DFT results

Compound	Symmetry	Theory	Total magnetic moment per formula unit [μB]
strontium tungsten oxide	Cmc2₁, #36	r2SCAN	0.00
Sc₄As₂S₃	C2/m, #12	r²SCAN+rVV10	0.00
1T-vanadium(IV) sulfide	-	optB88-vdW	0.59
Th₃NiAs₆	P2₁/m, #11	r2SCAN	0.00